Calculated properties

Within r2SCAN+U, Ra2CuWO6 (I4/mmm) is found to have a mean Cu spin magnetic moment including the spin polarization it induces of 1 μB. Hf2AlSi (P21/m) was studied in r2SCAN, where its electronic density of states N(E_F) with SO coupling equals 0.48 per eV per atom and its atomization energy per atom with SOC equals 5.74 eV atom⁻¹. SmPuSbI2 (P3m1) was studied in r2SCAN+rVV10, where its local magnetic moment on Pu excluding 4f moments equals 5.23 μB and its local magnetic moment on Sb excluding 4f moments equals -0.06 μB. Ca3 Ni8 Zn1 (R3m) was studied in r2SCAN, where its mean Bader basin volume V_Bader of Ca equals 12.0 Å^3, its mean Bader basin volume V_Bader of Ni equals 14.9 Å^3 and its mean Bader basin volume V_Bader of Zn equals 14.9 Å^3. Within r2SCAN, Ga1 O6 Ta1 Ti1 (P42nm) is found to have a gallium electric field gradient (V_zz) of -1.43 ×10²¹ V/m², a gallium electric field gradient (EFG) asymmetry parameter of 0.56, an absolute value of the nuclear quadrupole coupling constant of gallium of 5.92 MHz, a highest Ga NQR frequency of 3.11 MHz, a titanium electric field gradient (V_zz) of 1.79 ×10²¹ V/m² and a titanium electric field gradient (EFG) asymmetry parameter of 0.61. Fe1 O6 Ru1 Ti2 (Cm) was studied in MACE-MPA-0 (machine-learned potential) (remark: doubtful: it relaxed to a cell whose proportions differ from the given one's by over 8%), where its lowest Γ-point phonon frequency excluding acoustic modes (imaginary reported as negative) equals 36.47 1/cm. Cs4 Np3 Se8 Th1 (R-3m) was studied in r2SCAN+rVV10, where its mean Bader basin volume V_Bader of Cs equals 37.8 Å^3, its mean Bader basin volume V_Bader of Th equals 22.9 Å^3, its mean Bader basin volume V_Bader of Np equals 22.9 Å^3 and its mean Bader basin volume V_Bader of Se equals 37.1 Å^3. Br3 I1 Sc2 (C2/m) was studied in r2SCAN+rVV10, where its energy above hull (E_hull) equals 23 meV per atom, its cohesion energy equals 4.03 eV atom⁻¹, its crystallographic density D_x equals 4.43 g/cm³ and its formation energy per atom including spin-orbit coupling equals -1.634 eV atom⁻¹. Within r2SCAN, Ag17 Ca2 (R-3m) is found to have a L* (CIELAB colour) of 95, a colour parameter a* of -1, a colour coordinate b* of 4 and a metric chroma C*_ab of 4. Al1 Cs2 Mn1 S4 (Fddd) was studied in r2SCAN+rVV10, where its splitting between the top valence band and the next same-spin band equals 0.01 eV. Ag2 Na1 Rb1 Se2 (P-3m1) was studied in WC, where its atomic volume equals 25 Å3/atom. Within HISS, Co1 Hf2 In1 (P4/mmm) (AFM, alternating (110) planes) is found to have a magnetic moment of 0.0 μB per atom.